Within r2SCAN+D3(BJ), InSH [No. 6] is found to have a unit cell volume of 133.3 Å³ and a number of formula units Z of 2.